Calculated properties

| crystal | symmetry | system | theory | median mean free path (MFP) of heat-conducting phonons [nm] | κ-weighted median phonon speed [km/s] | κ-weighted median phonon relaxation time [ps] |
|---|---|---|---|---|---|---|
| CoMnWO6 | P-31c | temperature: 600 K | r2SCAN+U | 23 | 3.0 | 5.6 |
| Cr2ZrS4 | C2/m | at 600 K | DFT (r2SCAN) | 14 | 3.2 | 3.9 |
| CuNi3O4 | Cmmm | at 300 K | r2SCAN+U | 71 | 3.3 | 16 |
| beta-sodium disulfide | - | temperature: 300 K | DFT (r2SCAN) | 6.2 | 2.5 | 2.6 |
| Mn2CoGe | Imm2 | at 300 K | DFT (r2SCAN) | 7.5 | 2.7 | 2.8 |
| CaGe(BO3)2 | R-3 | at 300 K | DFT (r2SCAN) | 47 | 4.2 | 9.5 |
| RuP2O7 | P-1 | at 300 K | DFT (r2SCAN) | 51 | 3.5 | 13 |
| Al2BiAs | I-42d | temperature: 600 K | r2SCAN+rVV10 | 170 | 2.1 | 69 |
| Ba3Te2S | P-3m1 | temperature: 600 K | r2SCAN+rVV10 | 11 | 1.6 | 6.4 |
| CdZn3S4 | P-43m | temperature: 600 K | DFT (r2SCAN) | 97 | 2.6 | 34 |
| Ca5Sn2P6 | Pbam | temperature: 600 K | DFT (r2SCAN) | 8.3 | 2.6 | 2.7 |
| CaMnGe | P4/nmm | temperature: 300 K | DFT (r2SCAN) | 22 | 2.4 | 9.9 |
| Sr3P14 | P21/c | at 600 K | DFT (r2SCAN) | 2.6 | 1.5 | 1.8 |
| wurtzite-derived Mg2SbN3 | - | temperature: 300 K | DFT (r2SCAN) | 280 | 3.7 | 65 |
| BaSr3Si2 | Pmc2_1 | temperature: 300 K | DFT (r2SCAN) | 16 | 1.8 | 8.4 |
| ZnMnSi2O6 | C2/c | at 600 K | r2SCAN+U | 8.1 | 3.2 | 2.4 |